Calculated properties

formula & space group & functional & result \\
\hline
ordered Hg0.6Zn0.4S & I-4m2 & GGA-PBEsol & volume of the unit cell 455.9 Å³; number of atoms in the cell 20 \\
Tl6SI4 & P4/mnc & optB86b-vdW & volume of the unit cell (Z = 2) 809.2 Å³ \\
SnO2 & Fddd & PET-OMat-S+D3(BJ) (machine-learned potential) & cell volume V 335.2 Å³; number of atoms in the cell 24 \\
ordered Ta0.5Nb0.5 & Cmmm & r²SCAN & cell volume (4 atoms) 72.16 Å³ \\
LiSn2As2 & P-3m1 & r²SCAN & unit cell volume (5 atoms) 124.5 Å³ \\
LaYNb2O8 & C2 & LDA & volume of the conventional unit cell 296.9 Å³; number of atoms in the cell 24 \\
GaNbO4 & F-43m & SevenNet-0 (machine-learned potential) & volume of the unit cell (Z = 4) 623.8 Å³ \\
PbTiO3 & Amm2 & GGA-PBE & unit cell volume (10 atoms) 130.4 Å³ \\
hexagonal close-packed Mg & - & MACE-MPA-0 (machine-learned potential) & volume of the conventional unit cell (2 atoms) 45.51 Å³ \\
PdPt5Cu2 & I4/mmm & HSE & volume of the unit cell (16 atoms) 229.4 Å³ \\
KAuTe & Pmma & r²SCAN & volume of the conventional unit cell (6 atoms) 204.5 Å³ \\
Er6Ni2Sn & Immm & r²SCAN & unit cell volume (Z = 4) 877.7 Å³ \\